DFT results

At the PET-OMAD-S (machine-learned potential) level, AlAgSiTe4 (I-4) shows a volume of the unit cell (14 atoms) of 414.0 Å³.
At the PBEsol level, LaPt2GeSn (Pmm2) shows a unit cell volume of 206.6 Å³ and a number of atoms in the cell of 10.